Simulation summary

[r2SCAN] orthorhombic Ba2Mg3Zn4 [Cmce]: permittivity at 633 nm (ε1) = -12, permittivity at 633 nm (ε2) = 13
[HSE06] Mn2AgAl3 [P4/mmm]: net magnetic moment = 1.09 μB/atom
[r2SCAN] tetragonal Ni2Si [P4/nmm]: unscreened plasma energy of free electrons = 3.34 eV, least unscreened plasma energy over polarisations = 3.05 eV, lowest plasmon = 19.10 eV, plasmonic quality −ε1/ε2 at 633 nm = 0.05, sunlight absorbed by an opaque piece = 42 %, daylight through a 10 nm film = 24 %; vs experimental value: Ni2Si (Pnma): plasma energy 2.4 eV (optical)
[r2SCAN+rVV10] orthorhombic AlHS [Pnnm]: mean electron effective mass = 0.51 m_e